DFT results

Within r2SCAN+rVV10 shifted to the HSE06 gap, Rb₃Pr₂HoTe₆ (C2/m, monoclinic) is found to have a refractive index at 589 nm (perpendicular to the ab plane) of 2.59, a refractive index at 589 nm (along b) of 2.90 and a refractive index at 589 nm (along a) of 2.90.